DFT results

Sr<sub>2</sub>InRuO<sub>6</sub> (space group C2/m) by HSE06 => computed E<sub>gap</sub> 2.6 eV
W<sub>7</sub>Ni<sub>6</sub> (space group R-3m) by r2SCAN => B<sub>0</sub> 298 GPa
SnO (space group Pmn21), Cl on O's site by r²SCAN+rVV10 with HSE06 band edges (remark: further charges may be stable) => ZPL (h⁺ capture at q = -1) 1.54 eV, Franck–Condon relaxation energy on hole trapping by the -1 charge state 0.56 eV, mean phonon energy ħω for hole capture at q = -1 23 meV, classical hole capture barrier from the configuration coordinate diagram (initial charge -1) 0.44 eV, emission maximum assuming radiative hole capture by a center of charge -1 0.98 eV, luminescence band width at 300 K for capture of a hole by the defect with charge -1 0.41 eV
BaCr3(BO3)4 (space group R32) by r²SCAN+U => computed band gap in the semiconducting spin channel 4.07 eV
C40 NbSi2 (space group P6422) by r2SCAN => average formation energy E<sub>f</sub> for a vacancy set 2.46 eV
Ca<sub>6</sub>PS<sub>4</sub> (space group Cmcm) by r2SCAN => bulk-to-shear modulus ratio 1.52, v<sub>l</sub> 6.33 km/s, v<sub>t</sub> 3.75 km/s, v<sub>m</sub> 4.15 km/s, Debye temperature 426 K, theoretical minimum κ<sub>L</sub> 0.91 W/m·K
NbPd<sub>2</sub>Al<sub>3</sub> (space group P4/mmm), vanadium-for-Nb substitution, 1 of 4 replaced by HSE06 (remark: doubtful: it includes the strain energy of another functional's geometry) => substitution energy 0.4 eV
Mn3Co4Pt (space group P-4m2), Fe substituting for Co (site 2 of 3), 1 in 16 by SevenNet-l3i5 (machine-learned potential) => substitution energy -0.1 eV
V<sub>2</sub>MoCo (space group P4/mmm) by r2SCAN => mean Bader charge on vanadium atoms 0.79 e, mean Bader charge on molybdenum atoms -0.68 e, mean Bader charge on cobalt atoms -0.90 e
Rb<sub>2</sub>SrCeBr<sub>8</sub> (space group P2/m) by r²SCAN+rVV10 => n(Rb 4p) per atom summed over filled states 6.0, normalized first moment of the occupied Rb 4p projected density of states about the VBM -9.24 eV, n(Ce 5d) per atom summed over filled states 2.0, n(Ce 4f) per atom summed over filled states 1.0, normalized first moment of the occupied Ce 4f projected density of states about the VBM -1.30 eV, n(Br 4p) per atom summed over filled states 5.5
Cs2KGdAt6 (space group Fm-3m) by r²SCAN+rVV10 => n(Cs 5p) per atom summed over filled states 6.0, normalized first moment of the occupied Cs 5p projected density of states about the VBM -8.08 eV, n(K 3p) per atom summed over filled states 6.0, normalized first moment of the occupied K 3p projected density of states about the VBM -12.98 eV, n(Gd 5d) per atom summed over filled states 1.8, normalized first moment of the occupied Gd 5d projected density of states about the VBM -2.06 eV
Ca<sub>2</sub>Mg<sub>3</sub>In (space group R-3m) by r2SCAN => ΔE<sub>f</sub> -0.3 eV atom⁻¹
BaCdAsF (space group P4/nmm), uniaxial strain ∥ [001]: +0.75% by PBEsol (remark: doubtful) => mean electronic dielectric constant ε<sub>∞</sub> 8.593, static refractive index n(0) averaged over directions 2.931
Cu<sub>3</sub>O<sub>2</sub>(AsF<sub>6</sub>) (space group C2/m) by HSE06 => computed minimum direct energy gap 0.46 eV
2H-MoSe<sub>2</sub> (space group P6<sub>3</sub>/mmc), point defect Fe<sub>Mo</sub> by r²SCAN+rVV10 with HSE06 band edges => ZPL (h⁺ capture at q = -1) 0.75 eV, Franck–Condon relaxation energy on hole trapping by the -1 charge state 0.05 eV, emission maximum assuming radiative hole capture by a center of charge -1 0.70 eV, luminescence band width at 300 K for capture of a hole by the defect with charge -1 0.12 eV
EuAl3(BO3)4 (space group C2), at 600 K by r2SCAN => size of cubic forces relative to harmonic forces in per cent for classical thermal motion 17, 100 × τ<sub>4ph</sub>⁻¹/τ<sub>total</sub>⁻¹ for heat-carrying modes 9, tunnelling contribution as a percentage of thermal conductivity 33